| compound | symmetry | theory | unit cell volume [Å³] | number of formula units Z | volume per atom [Å³] |
|---|---|---|---|---|---|
| h-MgO | P63/mmc | DFT (PBEsol) | 44.40 | 2 | 11.10 |